We ran hybrid DFT (HSE06) on Sr3Al2HfO8 [P-3m1] and found that its calculated band gap is 5.22 eV.

When CrOBrCl3 [P1] is calculated with hybrid DFT (HSE06) (remark: doubtful: a missing or small moment may come from starting with too little spin, or none), the calculated band gap is 0.52 eV.

We ran DFT (r2SCAN) on Zr4Pd3Au [Pm] and found that its calculated band gap is 0.00 eV.

When CuAg2Ge2Si3P6 [I-42m] is calculated with hybrid DFT (HSE06), the calculated band gap is 0.83 eV.

We ran hybrid DFT (HSE06) on BaSc2F8 [C2/m] and found that its calculated band gap is 8.03 eV.

When Ra3Ni2H12 [P-3m1] is calculated with hybrid DFT (HSE06), the calculated band gap is 0.00 eV.

We ran hybrid DFT (HSE06) on Hf3ZrO8 [P-1] and found that its calculated band gap is 5.69 eV.

We ran HSEsol on Na2Cd2AsP [P-4m2] and found that its calculated band gap is 0.44 eV.